- rubidium manganese bromide (P6<sub>3</sub>cm, hexagonal): r2SCAN+U+rVV10, quasi-harmonic to first order directionally averaged coefficient of linear thermal expansion α<sub>L</sub> at 300 K from r2SCAN+U 34.9 ppm/K, average Grüneisen parameter at 300 K (r2SCAN+U) 1.47, product of volumetric thermal expansion coefficient and isothermal bulk modulus at 300 K (r2SCAN+U) 1.92 MPa/K